According to Boltzmann transport at a constant relaxation time (r2SCAN's bands fitted to HSE06's, with spin-orbit coupling), lead magnesium tungstate (Pb2MgWO6) in R-3, No. 148 (temperature: 600, bands: hse06, doping: 21) has a Seebeck coefficient with 10²¹ electrons per cm³ at 600 K from the bands alone of -154 μV/K, a conductivity mass with 10²¹ electrons per cm³ at 600 K of 1.58 mₑ, a complexity factor with 10²¹ electrons per cm³ at 600 K of 2.8, a peak power factor with electrons at 600 K for 10 fs of 42.0 μW/(cm K²), a peak power factor with electrons at 600 K for 10 fs along the best axis of 51.0 μW/(cm K²) and a ratio of the best axis's peak power factor with electrons at 600 K to the worst axis's at that doping of 1.4.

According to a constant relaxation time in r2SCAN with spin-orbit coupling, RbNbCl6 in F-43m (temperature: 600, doping: 21) has a Seebeck coefficient with 10²¹ electrons per cm³ at 600 K from the bands alone of -191 μV/K and a Seebeck coefficient with 10²¹ holes per cm³ at 600 K from the bands alone of 197 μV/K.

At the Boltzmann transport at a constant relaxation time (r2SCAN's bands fitted to HSE06's, with spin-orbit coupling) level, Cs2Ni3S4 in Fddd (temperature: 600, bands: hse06, doping: 21) shows a Seebeck coefficient with 10²¹ electrons per cm³ at 600 K from the bands alone of -143 μV/K, a conductivity mass with 10²¹ electrons per cm³ at 600 K of 1.53 mₑ, a complexity factor with 10²¹ electrons per cm³ at 600 K of 2.5, a peak power factor with electrons at 600 K for 10 fs of 40.0 μW/(cm K²), a peak power factor with electrons at 600 K for 10 fs along the best axis of 55.8 μW/(cm K²) and a ratio of the best axis's peak power factor with electrons at 600 K to the worst axis's at that doping of 6.1.